Computed values

Formula & Space group & System & Functional & Shear sound speed (polycrystalline) [km/s] & Debye characteristic temperature from elastic data [K] \\
\hline
Bi2YS4Cl & C2/m & on the lattice of Bi2InS4Cl & DFT (r2SCAN) & 1.734 & 198.6 \\
Au3 Ni2 Sr1 & P6/mmm & - & DFT (PBEsol) & 2.058 & 262.1 \\
Ag1 Cu3 Sc4 & Im-3m & - & PET-OMAD-S (machine-learned potential) & 2.583 & 332.8 \\
Ag1 V3 & Cmmm & - & DFT (r2SCAN) & 2.535 & 350.5 \\